Computed values

optB88-vdW run on ordered NaHf₁.₅Zr₀.₅N₃ [Cm] (remark: doubtful: it includes the strain energy of another functional's geometry) finished: energy of mixing ΔE_mix (reference states: NaHf₂N₃ and NaZr₂N₃, both in space group P3̄m1) = 1.034 meV atom⁻¹